LDA predicts that Al2NP (R3m) has a lowest optical phonon at the zone centre (negative if imaginary) of 150.0 cm⁻¹.
a learned potential, at 300 K with vibrations, on a structure that the potential relaxed and DFT didn't gives Mg2Rh2Ge (P4/mbm) a volume at 300 K with vibrations by a learned potential of 16.39 Å³ per atom.
r2SCAN predicts that LiBePO4 (P21/c) has a density of 2.66 g/cm³, an energy above competing phases of 6 meV/atom and a cohesive energy of 5.57 eV/atom.
PBE gives the (010) surface of In2AlAs2Sb (Imm2) (8.6 Å film) a surface ionization energy of 4.55 eV.